Simulation summary

Within EAM (force field), Pt$_4$Au (I4/m) is found to have a lowest optical phonon at the zone centre (negative if imaginary) of 88.38 cm⁻¹.

In3GaAsPSb2 (Cm) (-1.5% biaxial strain in the (001) plane) was studied in r2SCAN, where its lowest optical phonon at the zone centre (negative if imaginary) equals 36.30 cm⁻¹.

BeZnSi$_2$As$_4$ (I-4) was studied in PBEsol, where its lowest optical phonon at the zone centre (negative if imaginary) equals 91.44 cm⁻¹.

Within PET-OMAD-S (machine-learned potential), PdCdF6 (R-3) is found to have a lowest optical phonon at the zone centre (negative if imaginary) of 113.5 cm⁻¹, a mean lattice thermal conductivity at 300 K of 2.747 W/(m K), a lattice thermal conductivity across the c axis at 300 K of 2.360 W/(m K), a lattice thermal conductivity along the c axis at 300 K of 3.520 W/(m K) and a mean lattice thermal conductivity at 300 K with a single isotope of each element of 2.752 W/(m K).

Within SevenNet-0+D3(BJ) (machine-learned potential), InS (R-3m) is found to have a lowest optical phonon at the zone centre (negative if imaginary) of 37.82 cm⁻¹.

CaScCu2Sn2 (P-3m1) was studied in r2SCAN, where its lowest optical phonon at the zone centre (negative if imaginary) equals 64.94 cm⁻¹.

Within MACE-MPA-0 (machine-learned potential), V$_2$NiCu (P4/mmm) is found to have a lowest optical phonon at the zone centre (negative if imaginary) of 116.5 cm⁻¹.

Within PBEsol, SrMg$_2$P$_2$O$_8$ (P-3) is found to have a lowest optical phonon at the zone centre (negative if imaginary) of 70.48 cm⁻¹, a mean electronic relative permittivity of 2.485, a long-wavelength refractive index (mean over directions) of 1.577 and a birefringence (extraordinary less ordinary index) of 0.004.

LaTi$_2$InC (P4/mmm) (using the LaTi$_2$AlC cell parameters) was studied in HSE06 (remark: doubtful), where its lowest optical phonon at the zone centre (negative if imaginary) equals -53.36 cm⁻¹.

Within r2SCAN, In$_2$C$_3$N$_6$ (C2/m) (under uniaxial strain of -1.5% in the [100] direction) is found to have a lowest optical phonon at the zone centre (negative if imaginary) of 91.78 cm⁻¹.

Mo$_2$Al (Fmmm) was studied in PBEsol, where its lowest optical phonon at the zone centre (negative if imaginary) equals -32.47 cm⁻¹.

Within PET-MAD-S 1.6 (machine-learned potential), Sc$_3$PtZn$_3$Si$_2$ (P-62m) is found to have a lowest optical phonon at the zone centre (negative if imaginary) of 109.7 cm⁻¹.

AsF4 (P1) (at 3 GPa) was studied in rVV10, where its lowest optical phonon at the zone centre (negative if imaginary) equals 68.00 cm⁻¹.

Within PBEsol, Lu$_4$PAsBiSb (P2/m) (using the Sc$_4$PAsBiSb cell parameters) is found to have a lowest optical phonon at the zone centre (negative if imaginary) of 60.93 cm⁻¹.

Within PBEsol, GaAl$_2$N$_3$ (I4/mmm) (under an applied pressure of 5 GPa) is found to have a lowest optical phonon at the zone centre (negative if imaginary) of 206.6 cm⁻¹, a mean lattice thermal conductivity at 300 K of 32.36 W/(m K), a lattice thermal conductivity across the c axis at 300 K of 36.38 W/(m K) and a mean lattice thermal conductivity at 300 K with a single isotope of each element of 32.61 W/(m K).

Within rVV10, Al$_4$Te$_3$SeAt$_4$ (P1) (under an applied pressure of 0.5 GPa) is found to have a lowest optical phonon at the zone centre (negative if imaginary) of 24.42 cm⁻¹.

Cs$_2$Ni$_4$Se$_3$S (Amm2) was studied in SevenNet-l3i5 (machine-learned potential) (remark: doubtful: it relaxed to a cell whose proportions differ from the given one's by over 8%), where its lowest optical phonon at the zone centre (negative if imaginary) equals 48.72 cm⁻¹.

Within PBEsol, TiWVC$_3$ (P3m1) is found to have a lowest optical phonon at the zone centre (negative if imaginary) of 119.1 cm⁻¹.

ilmenite LiNbO$_3$ (shear strain of +4.5% between the [1-100] and [11-20] directions) was studied in HISS, where its lowest optical phonon at the zone centre (negative if imaginary) equals 139.0 cm⁻¹.

Within HSE06, HP-Bi$_2$O$_3$ is found to have a lowest optical phonon at the zone centre (negative if imaginary) of -39.49 cm⁻¹.

Cd$_2$OTe (I-42d) (+3% isotropic strain within the (001) plane) was studied in PBEsol, where its lowest optical phonon at the zone centre (negative if imaginary) equals 41.24 cm⁻¹.

Within r2SCAN, CoGe2 (Fm-3m) (on the lattice of CoSi2) is found to have a lowest optical phonon at the zone centre (negative if imaginary) of 254.4 cm⁻¹.

Pb$_3$SnSTe$_3$ (R3m) (+2% strain along [0001], no Poisson relaxation) was studied in HSE06, where its lowest optical phonon at the zone centre (negative if imaginary) equals 27.02 cm⁻¹.

HfTaNbC3 (Imm2) (-1.5% uniaxial strain along [100], other dimensions held) was studied in r2SCAN, where its lowest optical phonon at the zone centre (negative if imaginary) equals 137.0 cm⁻¹.